Within r2SCAN shifted to the HSE06 gap, monoclinic NpO2(SO4) (space group P21/c, No. 14) is found to have a static index of refraction (electronic only) of 1.77, an ε_inf of 3.12, an index of refraction at 589 nm of 1.81, a long-wavelength refractive-index anisotropy of 0.070, a Δn at 589 nm of 0.056 and an Abbe coefficient of 23.